Calculated properties

Compound & Space group & Method & Result \\
\hline
B4 Nb1 Ti2 & Immm & r2SCAN & unit-cell volume 139.0 Å³; number of formula units Z 2 \\
SiB3N3H4 & Pmn21 & r2SCAN+rVV10 & unit cell volume 245.7 Å³; number of formula units Z 2 \\